Fe2MnPdNi4 (No. 123) was studied in PBEsol, where its C44 equals 132.1 GPa, its Hill-averaged Poisson ratio equals 0.296, its aggregate compressional wave velocity V_P equals 5.777 km s⁻¹, its speed of sound (shear waves, polycrystal) equals 3.108 km s⁻¹ and its elastic Debye temperature θ_D equals 459.3 K.